First-principles data

barium tartrate in P2$_{1}$2$_{1}$2$_{1}$, no. 19 by r2SCAN+rVV10 → m$_{e}$* 4.40 m_0
HfVP in Pnma, no. 62 by r2SCAN meta-GGA → R(450 nm) 49 %, R(550 nm) 52 %, R(633 nm) 52 %, R(650 nm) 52 %
KCoBr4 in Fddd by r2SCAN+U+rVV10 → magnetization M 0.00 μB/atom
AgCu$_{2}$PS$_{4}$ in I$\bar{4}$2m, no. 121 by r2SCAN meta-GGA → 1D u$_{rms}$(Ag) at 0 K 0.053 Å, 1D u$_{rms}$(Cu) at 0 K 0.055 Å, 1D u$_{rms}$(P) at 0 K 0.046 Å, 1D u$_{rms}$(S) at 0 K 0.051 Å
MnIrSi in Pnma, no. 62 by r2SCAN meta-GGA → DOS(E$_{F}$) 0.050 per eV per atom
Cr3GaC2 in P63/mmc by r2SCAN meta-GGA → bulk modulus K 150 GPa
VTe2 in R-3m by r2SCAN+rVV10 → intraband plasma frequency 0.61 eV, square root of the mean-square Fermi velocity 1.57 ×10⁵ m/s, resistivity–mean free path product (ρλ) 229 ×10⁻¹⁶ Ω m², ω$_{p}$,min 0.52 eV, maximum Drude plasma frequency 0.75 eV, product of bulk resistivity and mean free path (ρ$_{0λ}$) along the optimal axis 194 ×10⁻¹⁶ Ω m²
HfSnGe$_{2}$O$_{8}$(010) slab in Imm2, no. 44, 9.9 Å film by SG4 → valence band maximum below the vacuum level 6.90 eV
YZr$_{3}$Al$_{8}$ in P3m1, no. 156 by r2SCAN meta-GGA → Y 4d partial density of states at the Fermi level per eV per Y atom 0.65, Zr 4d partial density of states at the Fermi level per eV per Zr atom 1.01, Al 3p partial density of states at the Fermi level per eV per Al atom 0.084
ordered Mg$_{0.2}$Zn$_{0.8}$Se$_{0.6}$Te$_{0.4}$ in R3m, no. 160 by PBEsol+D3 (remark: doubtful: it includes the strain energy of another functional's geometry) → heat of formation -0.47 eV per atom
V$_{3}$Ru$_{4}$Si in R$\bar{3}$m, no. 166 by r2SCAN meta-GGA → (ρλ)_max (worst transport axis) 30.4 ×10⁻¹⁶ Ω m², spin polarization of the current 39 %
Ti$_{4}$CuZn in P4/mmm, no. 123 by r2SCAN meta-GGA → V/N 15.6 Å3/atom
Li2TiF6 in P-31m by DD-RSH-CAM → computed direct gap E$_{g}$,dir 11.10 eV
TaVSi$_{2}$Sb$_{2}$ in P4mm, no. 99 by HSE06 hybrid DFT → density of electronic states g(E) within roughly 0.2 eV on either side of the Fermi level 0.155 states/eV per atom, G$_{H}$ 119.8 GPa, Hill Young's modulus E$_{H}$ 284.3 GPa, elastic tensor component C$_{11}$ 289.6 GPa, elastic tensor component C$_{12}$ 80.89 GPa, elastic tensor component C$_{13}$ 81.30 GPa
zirconia in Pbcn, no. 60 by r2SCAN meta-GGA → hole effective mass (harmonic mean over directions) 2.100 m_0, G$_{H}$ 63.15 GPa, Hill Young's modulus E$_{H}$ 165.1 GPa, Poisson's ratio from the Hill-averaged bulk and shear moduli 0.308, polycrystalline longitudinal sound velocity 6.439 km/s, transverse elastic wave velocity in the polycrystal 3.394 km/s [measured: ZrO2 (baddeleyite, P21/c): shear modulus 97 GPa; ZrO2 (phase not stated): Young's modulus 210 GPa (ceramic, sintered), Poisson's ratio 0.31 (298 K), longitudinal speed of sound 7020 m/s (ceramic, sample density 5.70 g/cm3), transverse speed of sound 3660 m/s (ceramic, sample density 5.70 g/cm3)]
TiMo$_{4}$Al in C2/m, no. 12 by r2SCAN meta-GGA → Ti 3d orbital occupancy per atom 2.8, E$_{F}$-referenced center of mass of the occupied Ti 3d partial DOS -1.64 eV, Mo 4d orbital occupancy per atom 5.3, E$_{F}$-referenced center of mass of the occupied Mo 4d partial DOS -2.19 eV, Al 3p orbital occupancy per atom 2.2, E$_{F}$-referenced center of mass of the occupied Al 3p partial DOS -2.90 eV
rhombohedral LiTaO$_{3}$ (11$\bar{2}$0)/monoclinic ZrO$_{2}$ (110) by r2SCAN+rVV10 → work of separation per unit area 2.33 J m⁻², shortest film–substrate distance 1.98 Å, potential step due to the interface dipole 1.57 eV
monoclinic Co$_{2}$Al$_{9}$ (001)/tetragonal PbF$_{4}$ (001) by r2SCAN+rVV10 → shortest film–substrate distance 1.68 Å, potential step due to the interface dipole -4.04 eV
BaAgZnAs$_{2}$ in I$\bar{4}$m2, no. 119 by r2SCAN meta-GGA → elastic constant C$_{11}$ 101 GPa, elastic constant C$_{12}$ 31.0 GPa, elastic constant C$_{13}$ 45.6 GPa, elastic constant C$_{33}$ 56.6 GPa, elastic constant C$_{44}$ 17.4 GPa, elastic constant C$_{66}$ 19.9 GPa
IrAl$_{3}$ in P6$_{3}$/mmc, no. 194 by HSE06 hybrid DFT → density of electronic states g(E) within roughly 0.2 eV on either side of the Fermi level 0.162 states/eV per atom
V$_{6}$CuAl$_{5}$ in Immm, no. 71 by r2SCAN meta-GGA → mean Bader charge on vanadium atoms 0.29 e, mean Bader charge on copper atoms -1.44 e, mean Bader charge on aluminum atoms -0.06 e
PdCu$_{3}$ in P6$_{3}$/mmc, no. 194 by mBEEF → density of electronic states g(E) within roughly 0.4 eV on either side of the Fermi level 0.331 states/eV per atom
Ni$_{3}$Pt in I4/mmm, no. 139 by r2SCAN meta-GGA → (ρλ)_max (worst transport axis) 6.84 ×10⁻¹⁶ Ω m², spin polarization of the current 11 %
MoTlOCl4 in C2, +1.5% biaxial strain in the (100) plane by M05-2X → largest atomic spin magnetic moment 0.912 μB
Fm-3m CaF2(110) on F-43m AlAs(110) by r2SCAN+rVV10 → work of separation per unit area 1.21 J m⁻², shortest film–substrate distance 1.80 Å, potential step due to the interface dipole -2.63 eV
Ca$_{2}$YZn$_{3}$ in P4/mmm, no. 123 by r2SCAN meta-GGA → DOS(E$_{F}$) 0.59 per eV per atom
Ta$_{4}$Fe$_{7}$Si$_{6}$ in Im$\bar{3}$m, no. 229 by r2SCAN meta-GGA → magnetization M 0.00 μB/atom
Zn$_{3}$AgCu$_{2}$ in P4/mmm, no. 123 by r2SCAN meta-GGA → ρ$_{ab}$ (phonon-limited, 300 K) 4.556 micro-ohm cm, ρ$_{c}$ (phonon-limited, 300 K) 5.776 micro-ohm cm, e-ph coupling constant 0.329, conduction-electron mean free path at room temperature 17.46 nm
Ta$_{3}$TeBr$_{7}$ in Cm, no. 8 by r2SCAN+rVV10 → area-normalized exfoliation energy 14.2 meV/Å^2, layer exfoliation energy (ΔE$_{exf}$) 57 meV per atom, vacuum potential jump across the isolated layer 0.57 eV, layer height h from lowest to highest nucleus 3.85 Å, single-layer strain on separation from the parent crystal 0.0 %
RbCaRuCl$_{6}$ in P312, no. 149 by r2SCAN+rVV10 → energy above the hull (EAH) 69 meV per atom, energy of cohesion 3.74 eV per atom, crystal density 2.69 g/cc
Li$_{3}$PuAs$_{2}$ in P$\bar{3}$m1, no. 164 by r2SCAN meta-GGA → V/N 18.2 Å3/atom
dysprosium in Im$\bar{3}$m, no. 229 by r2SCAN meta-GGA → ε$_{2}$^inter(3 eV) 13, ε$_{2}$^inter(5 eV) 6.7